Formula & Space group & Method & Remark & Result \\
\hline
K2H2Te & No. 15 & AM05 & - & unit-cell volume (Z = 4) 557.2 Å³; volume per atom 27.86 Å³ \\
GaAlNSb & P3m1 & SevenNet-0 (machine-learned potential) & doubtful: it relaxed to a cell whose proportions differ from the given one's by over 8% & unit cell volume (4 atoms) 71.69 Å³ \\
Zn2GeO3 & No. 129 & r2SCAN & - & unit cell volume (Z = 2) 147.6 Å³ \\
Ba3SrTa2O9 & No. 164 & HSE06 & - & unit cell volume (15 atoms) 233.4 Å³ \\
Cs2Zn3SnP4 & Cm & HSEsol & - & unit cell volume 491.8 Å³; number of atoms in the cell 20 \\
Mo2InC & No. 187 & PET-OMAD-S (machine-learned potential) & - & unit cell volume (Z = 1) 56.27 Å³ \\
Sr2TiSnO6 & No. 225 & PET-MAD-S 1.6 (machine-learned potential) & - & unit cell volume (40 atoms) 506.9 Å³ \\
Sr6CuAg5Zn6 & No. 189 & r2SCAN & - & volume of the conventional unit cell (18 atoms) 437.6 Å³ \\
Mg2Zn3Te5 & No. 139 & PBEsol & - & volume of the conventional unit cell 479.2 Å³; number of formula units Z 2 \\
Ni2Os & No. 71 & r2SCAN & - & unit-cell volume 70.38 Å³; number of formula units Z 2 \\
GeSiO4 & P-6m2 & PBEsol & - & conventional cell volume 232.0 Å³; number of atoms in the cell 12 \\
cobalt distannide (CoSn2) & No. 140 & MACE-MPA-0 (machine-learned potential) & - & unit cell volume 222.8 Å³; number of formula units Z 4 \\